At the DFT (r2SCAN) level, trigonal LiZn<sub>2</sub>ScS<sub>4</sub> (P3m1, no. 156) shows a unit cell volume (Z = 1) of 157.4 Å³ and a volume per atom of 19.68 Å³.
According to SevenNet-0 (machine-learned potential), hexagonal W<sub>2</sub>CSi (P-6m2, no. 187) has a unit cell volume of 51.20 Å³ and a number of atoms in the cell of 4.